Task: estimate the r2SCAN result for La4Ni3In16 [P4/mmm, no. 123].
Answer: shear modulus 32.5 GPa, Young's modulus 83.8 GPa, Poisson ratio 0.29, density 7.73 g/cm³, hydrostatic bulk modulus 66.4 GPa and universal anisotropy index 0.32

Q: What does r2SCAN give for MoPd6Cu [P4/mmm, no. 123]?
A: The shear modulus is 78.4 GPa, the Young's modulus is 208 GPa, the Poisson ratio is 0.33, the density is 11.4 g/cm³, the hydrostatic bulk modulus is 201 GPa and the universal anisotropy index is 1.4.

Q: What does r2SCAN give for Zr3Co8Al [R3m, no. 160]?
A: The shear modulus is 51 GPa and the Young's modulus is 139 GPa.

Q: What does r2SCAN give for Y2Au2In [P4/mbm, no. 127]?
A: The shear modulus is 35.6 GPa, the Young's modulus is 94.3 GPa, the Poisson ratio is 0.32, the density is 9.74 g/cm³, the hydrostatic bulk modulus is 89.1 GPa and the universal anisotropy index is 0.44.

Q: What does r2SCAN give for La3Au7Ge4 [C2/m, no. 12]?
A: The shear modulus is 29.3 GPa, the Young's modulus is 80.2 GPa, the Poisson ratio is 0.37, the density is 11.8 g/cm³, the hydrostatic bulk modulus is 102 GPa and the universal anisotropy index is 1.9.

Q: What does r²SCAN+rVV10 give for BiZnO2Cl [P2_1/m, no. 11]?
A: The shear modulus is 22 GPa and the Young's modulus is 57 GPa.

Task: estimate the r²SCAN+rVV10 result for Cs2RbPaSe4 [P2/m, no. 10].
Answer: shear modulus 14.2 GPa, Young's modulus 36.2 GPa, Poisson ratio 0.27, density 5.05 g/cm³, hydrostatic bulk modulus 26.1 GPa and universal anisotropy index 0.74

Q: What does r2SCAN give for BaTb2Se4 [Pnma, no. 62]?
A: The shear modulus is 29 GPa and the Young's modulus is 74 GPa.

Task: estimate the r2SCAN result for Cu5AgZn6 [Cmmm].
Answer: shear modulus 33.5 GPa, Young's modulus 92.5 GPa, Poisson ratio 0.38, density 8.71 g/cm³, hydrostatic bulk modulus 128 GPa and universal anisotropy index 14

Q: What does r2SCAN give for AgScV2Te4 [P2/m, no. 10]?
A: The shear modulus is 30 GPa and the Young's modulus is 77 GPa.

Task: estimate the r2SCAN result for MgPd9Al2 [P4/mmm, no. 123].
Answer: shear modulus 45.9 GPa, Young's modulus 126 GPa, Poisson ratio 0.37, density 9.73 g/cm³, hydrostatic bulk modulus 166 GPa and universal anisotropy index 2.7

Q: What does r2SCAN give for Zr4Ru [I4/m, no. 87]?
A: The shear modulus is 48.5 GPa, the Young's modulus is 127 GPa, the Poisson ratio is 0.31, the density is 7.47 g/cm³, the hydrostatic bulk modulus is 113 GPa and the universal anisotropy index is 0.35.

Task: estimate the r2SCAN result for Ba7In3O2 [Cmmm, no. 65].
Answer: shear modulus 18 GPa and Young's modulus 45 GPa

Q: What does r2SCAN give for Na2Pd(NO3)4 [P2_1/c, no. 14]?
A: The shear modulus is 10.7 GPa, the Young's modulus is 28.0 GPa, the Poisson ratio is 0.30, the density is 2.68 g/cm³, the hydrostatic bulk modulus is 23.6 GPa and the universal anisotropy index is 0.89.

Task: estimate the r2SCAN result for pyrochlore samarium stannate.
Answer: shear modulus 98 GPa and Young's modulus 250 GPa

Q: What does r2SCAN give for ordered In0.5Ga0.5N [Pna2_1, no. 33]?
A: The shear modulus is 80 GPa and the Young's modulus is 208 GPa.

Q: What does r2SCAN give for MnCo10B3 [Fm-3m, no. 225]?
A: The shear modulus is 94.4 GPa, the Young's modulus is 246 GPa, the Poisson ratio is 0.30, the density is 8.06 g/cm³, the hydrostatic bulk modulus is 206 GPa and the universal anisotropy index is 0.10.

Task: estimate the r2SCAN result for Zr2ZnSi [P21/m].
Answer: shear modulus 83.5 GPa, Young's modulus 207 GPa, Poisson ratio 0.24, density 6.22 g/cm³, hydrostatic bulk modulus 130 GPa and universal anisotropy index 0.68

Task: estimate the PBEsol result for AlTi2O4 [Fd-3m, no. 227].
Answer: shear modulus 76 GPa and Young's modulus 205 GPa

Q: What does r2SCAN give for Ca3AgAu2 [Cmmm, no. 65]?
A: The shear modulus is 19.4 GPa, the Young's modulus is 51.5 GPa, the Poisson ratio is 0.33, the density is 7.19 g/cm³, the hydrostatic bulk modulus is 49.9 GPa and the universal anisotropy index is 0.09.

Task: estimate the r2SCAN result for alpha-ThSi2-type lanthanum digermanide [I4_1/amd, no. 141].
Answer: shear modulus 17.0 GPa, Young's modulus 47.1 GPa, Poisson ratio 0.39, density 6.52 g/cm³, hydrostatic bulk modulus 69.5 GPa and universal anisotropy index 1.2
Experimentally, LaGe2 (I41/amd) has a density of 7.059 g/cm³ (α-ThSi2 type, pycnometric).

Q: What does r2SCAN give for Pt6GaBi [P4/mmm, no. 123]?
A: The shear modulus is 41.5 GPa, the Young's modulus is 117 GPa, the Poisson ratio is 0.40, the density is 18.5 g/cm³, the hydrostatic bulk modulus is 203 GPa and the universal anisotropy index is 0.38.

Task: estimate the r2SCAN result for Ti5Ge3 [P6_3/mcm, no. 193].
Answer: shear modulus 89 GPa and Young's modulus 220 GPa

Task: estimate the r2SCAN result for Fe2Rh3Si [P-3m1].
Answer: shear modulus 58 GPa and Young's modulus 160 GPa

Task: estimate the r2SCAN result for Mo2MnAl2B2 [Cmmm, no. 65].
Answer: shear modulus 123 GPa and Young's modulus 303 GPa

Q: What does r²SCAN+U give for Co3O2F4 [P21/c]?
A: The shear modulus is 53.4 GPa, the Young's modulus is 142 GPa, the Poisson ratio is 0.33, the density is 4.86 g/cm³, the hydrostatic bulk modulus is 139 GPa and the universal anisotropy index is 1.2.

Q: What does r2SCAN give for HoRhBi [P-62m, no. 189]?
A: The shear modulus is 44 GPa and the Young's modulus is 117 GPa.

Task: estimate the r²SCAN+rVV10 result for InAlTe3 [Cc, no. 9].
Answer: shear modulus 15.7 GPa, Young's modulus 39.2 GPa, Poisson ratio 0.25, density 5.13 g/cm³, hydrostatic bulk modulus 26.0 GPa and universal anisotropy index 1.3

Q: What does r2SCAN give for Sr2Pd7ZnP3 [I-4m2]?
A: The shear modulus is 44 GPa and the Young's modulus is 118 GPa.

Q: What does r2SCAN give for Ti4C2PSe [P-6m2, no. 187]?
A: The shear modulus is 134 GPa, the Young's modulus is 324 GPa, the Poisson ratio is 0.21, the density is 5.20 g/cm³, the hydrostatic bulk modulus is 183 GPa and the universal anisotropy index is 0.12.

Task: estimate the r2SCAN result for YZr4S8 [R-3m, no. 166].
Answer: shear modulus 41.5 GPa, Young's modulus 102 GPa, Poisson ratio 0.22, density 4.00 g/cm³, hydrostatic bulk modulus 58.8 GPa and universal anisotropy index 0.80

Task: estimate the r2SCAN result for Ca2YPt7P3 [I-4m2, no. 119].
Answer: shear modulus 53.3 GPa, Young's modulus 144 GPa, Poisson ratio 0.35, density 11.9 g/cm³, hydrostatic bulk modulus 155 GPa and universal anisotropy index 0.03